Computed values

formula & space group & theory & result \\
\hline
rhombohedral RbGeI$_3$ & R3m, rhombohedral & r²SCAN+rVV10 & cell volume V (hexagonal axes) 618.6 Å³; number of formula units Z 3 \\
Bi$_3$SbSe$_6$ & P2$_1$/m, monoclinic & r²SCAN+rVV10 & cell volume V (20 atoms) 586.2 Å³ \\
TaNb2VO10 & P-4 & GGA-PBEsol & cell volume V 190.5 Å³; number of atoms in the cell 14 \\
ordered HgSe$_{0.5}$Te$_{0.5}$ & P3m1, trigonal & GGA-PBEsol & cell volume V (4 atoms) 127.4 Å³; volume per atom 31.84 Å³ \\
cubic BiLi$_3$ & Fm$\bar{3}$m, cubic & GGA-PBE & cell volume V 312.1 Å³; number of atoms in the cell 16 \\
SnGe$_3$Te$_4$ & Cm, monoclinic & GGA-PBEsol & cell volume V 435.7 Å³; number of formula units Z 2; volume per atom 27.23 Å³ \\
InSn intermetallic & P4/mmm, tetragonal & PBEsol+D3(BJ)-ATM & cell volume V 50.00 Å³; number of atoms in the cell 2 \\
TlCl (thallium chloride) & Pm$\bar{3}$m, cubic & MS2 & cell volume V 54.86 Å³; number of formula units Z 1; volume per atom 27.43 Å³ \\
InSnSb & F-43m & r²SCAN & cell volume V 371.2 Å³; number of atoms in the cell 12 \\
CuH$_4$WNS$_4$ & I$\bar{4}$, tetragonal & SCAN+rVV10 & cell volume V 341.4 Å³; number of atoms in the cell 22 \\
B1 AlN & - & r²SCAN+rVV10 & cell volume V 65.43 Å³; number of atoms in the cell 8 \\
Hf$_6$CoIn$_2$ intermetallic & P$\bar{6}$2m, hexagonal & r²SCAN & cell volume V 186.8 Å³; number of atoms in the cell 9; volume per atom 20.75 Å³ \\